Calculated properties

Q: What does r2SCAN+U+rVV10 give for K4CrBr6 in C2/c?
A: The potassium 3p occupation number per atom is 6.0, the centre of gravity of the occupied K 3p states with respect to the top of the valence band is -13.59 eV, the chromium 3d occupation number per atom is 4.6, the centre of gravity of the occupied Cr 3d states with respect to the top of the valence band is -1.99 eV, the bromine 4p occupation number per atom is 5.7 and the centre of gravity of the occupied Br 4p states with respect to the top of the valence band is -2.83 eV.

Q: What does r2SCAN+rVV10 give for triclinic C36H34N2NiO6 in P-1?
A: The carbon 2p occupation number per atom is 2.8, the centre of gravity of the occupied C 2p states with respect to the top of the valence band is -5.27 eV, the oxygen 2p occupation number per atom is 4.7 and the centre of gravity of the occupied O 2p states with respect to the top of the valence band is -3.98 eV.

Task: estimate the r2SCAN result for triclinic Ca10Al3Ti4Ta3Si10O50 in P-1.
Answer: aluminum 3p occupation number per atom 0.7, centre of gravity of the occupied Al 3p states with respect to the top of the valence band -3.90 eV, titanium 3d occupation number per atom 1.9, centre of gravity of the occupied Ti 3d states with respect to the top of the valence band -3.14 eV, tantalum 5d occupation number per atom 2.3 and centre of gravity of the occupied Ta 5d states with respect to the top of the valence band -3.82 eV

Task: estimate the r2SCAN result for Ag4TeF10 in I4/m.
Answer: silver 4d occupation number per atom 9.6, normalized first moment of the occupied Ag 4d projected density of states about EF -1.75 eV, tellurium 5s occupation number per atom 1.8, normalized first moment of the occupied Te 5s projected density of states about EF -8.88 eV, tellurium 5p occupation number per atom 1.4 and normalized first moment of the occupied Te 5p projected density of states about EF -6.24 eV

Q: What does r2SCAN give for Sr4HfZr3O12 in P-1?
A: The hafnium 5d occupation number per atom is 1.8, the centre of gravity of the occupied Hf 5d states with respect to the top of the valence band is -2.57 eV, the zirconium 4d occupation number per atom is 1.8, the centre of gravity of the occupied Zr 4d states with respect to the top of the valence band is -2.58 eV, the oxygen 2p occupation number per atom is 5.1 and the centre of gravity of the occupied O 2p states with respect to the top of the valence band is -1.52 eV.

Q: What does r2SCAN give for tetragonal La2CoPdN in P4/mmm?
A: The palladium 4d occupation number per atom is 9.3, the normalized first moment of the occupied Pd 4d projected density of states about EF is -3.18 eV, the nitrogen 2p occupation number per atom is 4.1 and the normalized first moment of the occupied N 2p projected density of states about EF is -4.19 eV.

Task: estimate the r2SCAN+rVV10 result for Cs2AgAsBr6 in Fm-3m.
Answer: cesium 5p occupation number per atom 6.0, centre of gravity of the occupied Cs 5p states with respect to the top of the valence band -7.66 eV, silver 4d occupation number per atom 9.8, centre of gravity of the occupied Ag 4d states with respect to the top of the valence band -3.20 eV, arsenic 4s occupation number per atom 2.0 and centre of gravity of the occupied As 4s states with respect to the top of the valence band -10.29 eV

Task: estimate the r2SCAN+rVV10 result for trigonal NiPtTe2 in P3m1.
Answer: nickel 3d occupation number per atom 8.9, normalized first moment of the occupied Ni 3d projected density of states about EF -2.03 eV, platinum 5d occupation number per atom 8.9, normalized first moment of the occupied Pt 5d projected density of states about EF -3.62 eV, tellurium 5s occupation number per atom 1.9 and normalized first moment of the occupied Te 5s projected density of states about EF -11.85 eV

Task: estimate the r2SCAN result for monoclinic MgCd2UO6 in P21/c.
Answer: cadmium 4d occupation number per atom 9.9, centre of gravity of the occupied Cd 4d states with respect to the top of the valence band -6.75 eV, uranium 6d occupation number per atom 1.8, centre of gravity of the occupied U 6d states with respect to the top of the valence band -3.61 eV, uranium 5f occupation number per atom 2.5 and centre of gravity of the occupied U 5f states with respect to the top of the valence band -1.94 eV

Task: estimate the r2SCAN result for cubic KCaIrH6 in F-43m.
Answer: potassium 3p occupation number per atom 6.0, centre of gravity of the occupied K 3p states with respect to the top of the valence band -11.40 eV, iridium 5d occupation number per atom 8.2, centre of gravity of the occupied Ir 5d states with respect to the top of the valence band -1.00 eV, hydrogen 1s occupation number per atom 1.3 and centre of gravity of the occupied H 1s states with respect to the top of the valence band -2.10 eV

Q: What does r2SCAN+rVV10 give for orthorhombic RaInP in Pnma?
A: The indium 5s occupation number per atom is 1.2, the normalized first moment of the occupied In 5s projected density of states about EF is -6.29 eV, the indium 5p occupation number per atom is 2.1, the phosphorus 3p occupation number per atom is 4.4 and the normalized first moment of the occupied P 3p projected density of states about EF is -2.53 eV.

Q: What does r2SCAN give for orthorhombic Ba3Au4 in Cmcm?
A: The barium 5p occupation number per atom is 6.0, the normalized first moment of the occupied Ba 5p projected density of states about EF is -14.19 eV, the gold 5d occupation number per atom is 9.8 and the normalized first moment of the occupied Au 5d projected density of states about EF is -4.49 eV.

Task: estimate the r2SCAN+rVV10 result for monoclinic KEuGeSe4 in P21/m.
Answer: potassium 3p occupation number per atom 6.0, normalized first moment of the occupied K 3p projected density of states about EF -13.80 eV, europium 5d occupation number per atom 1.5, europium 4f occupation number per atom 6.6, normalized first moment of the occupied Eu 4f projected density of states about EF -0.48 eV and germanium 4s occupation number per atom 1.2

Q: What does r2SCAN+rVV10 give for Cs8Au3Br4F in R-3m?
A: The cesium 5p occupation number per atom is 6.0, the centre of gravity of the occupied Cs 5p states with respect to the top of the valence band is -7.33 eV, the gold 5d occupation number per atom is 10, the centre of gravity of the occupied Au 5d states with respect to the top of the valence band is -1.20 eV, the bromine 4p occupation number per atom is 5.8 and the centre of gravity of the occupied Br 4p states with respect to the top of the valence band is -1.31 eV.

Task: estimate the r2SCAN result for monoclinic La2RhAgGa in P21/m.
Answer: lanthanum 5d occupation number per atom 2.1, normalized first moment of the occupied La 5d projected density of states about EF -2.02 eV, lanthanum 4f occupation number per atom 0.2, normalized first moment of the occupied La 4f projected density of states about EF -1.80 eV, rhodium 4d occupation number per atom 8.3 and normalized first moment of the occupied Rh 4d projected density of states about EF -2.59 eV

Q: What does r2SCAN+U give for monoclinic Ba2Cu(BO3)2 in C2/m?
A: The oxygen 2p occupation number per atom is 5.1 and the centre of gravity of the occupied O 2p states with respect to the top of the valence band is -2.72 eV.

Task: estimate the r2SCAN result for tetragonal Ba2Pd4AuIn3 in P-4m2.
Answer: barium 5p occupation number per atom 6.0, normalized first moment of the occupied Ba 5p projected density of states about EF -13.65 eV, palladium 4d occupation number per atom 9.5, normalized first moment of the occupied Pd 4d projected density of states about EF -2.80 eV, gold 5d occupation number per atom 9.8 and normalized first moment of the occupied Au 5d projected density of states about EF -4.14 eV

Q: What does r2SCAN+rVV10 give for monoclinic C7H10Cl2F6N3O4P3 in P21?
A: The carbon 2p occupation number per atom is 2.4, the centre of gravity of the occupied C 2p states with respect to the top of the valence band is -5.55 eV, the hydrogen 1s occupation number per atom is 0.7, the centre of gravity of the occupied H 1s states with respect to the top of the valence band is -4.74 eV, the phosphorus 3p occupation number per atom is 1.4 and the centre of gravity of the occupied P 3p states with respect to the top of the valence band is -5.71 eV.

Q: What does r2SCAN give for tetragonal Zr2FeNiSb2 in I-42d?
A: The zirconium 4d occupation number per atom is 3.2, the centre of gravity of the occupied Zr 4d states with respect to the top of the valence band is -2.11 eV, the iron 3d occupation number per atom is 7.1, the centre of gravity of the occupied Fe 3d states with respect to the top of the valence band is -0.91 eV, the nickel 3d occupation number per atom is 8.9 and the centre of gravity of the occupied Ni 3d states with respect to the top of the valence band is -2.22 eV.

Task: estimate the r2SCAN result for Rb3CdPb4 in Pmmn.
Answer: lead 6p occupation number per atom 2.9 and normalized first moment of the occupied Pb 6p projected density of states about EF -2.15 eV

Q: What does r2SCAN give for tetragonal Ag2CdGeO4 in I-4?
A: The germanium 4p occupation number per atom is 1.0, the normalized first moment of the occupied Ge 4p projected density of states about EF is -4.92 eV, the oxygen 2p occupation number per atom is 5.1 and the normalized first moment of the occupied O 2p projected density of states about EF is -3.52 eV.

Task: estimate the r2SCAN result for monoclinic WNi4Cu in C2/m.
Answer: tungsten 5d occupation number per atom 5.1, normalized first moment of the occupied W 5d projected density of states about EF -3.40 eV, nickel 3d occupation number per atom 8.8, normalized first moment of the occupied Ni 3d projected density of states about EF -2.02 eV, copper 3d occupation number per atom 9.7 and normalized first moment of the occupied Cu 3d projected density of states about EF -3.26 eV

Q: What does r2SCAN+rVV10 give for anti-Th3P4-type Nd4Sb3?
A: The neodymium 5d occupation number per atom is 2.3, the normalized first moment of the occupied Nd 5d projected density of states about EF is -2.14 eV, the antimony 5s occupation number per atom is 1.5, the normalized first moment of the occupied Sb 5s projected density of states about EF is -9.51 eV, the antimony 5p occupation number per atom is 3.7 and the normalized first moment of the occupied Sb 5p projected density of states about EF is -2.76 eV.

Task: estimate the r2SCAN result for monoclinic Ba8In8O19 in Cm.
Answer: barium 5p occupation number per atom 5.9, centre of gravity of the occupied Ba 5p states with respect to the top of the valence band -11.01 eV, indium 5s occupation number per atom 0.6, centre of gravity of the occupied In 5s states with respect to the top of the valence band -4.98 eV, indium 5p occupation number per atom 0.9 and centre of gravity of the occupied In 5p states with respect to the top of the valence band -2.92 eV